| Compound | Functional | Result |
|---|---|---|
| BaPd(010) grown on PtIn2(110) | r2SCAN+rVV10 | separation work 1.37 J m⁻²; closest atomic contact across the interface 2.90 Å; junction contact potential -2.37 eV |
| Fm-3m CaF2(111) on C2/c LuNbO4(010) | r2SCAN+rVV10 | separation work 1.08 J m⁻²; closest atomic contact across the interface 2.19 Å; interface dipole Δ -0.945 eV |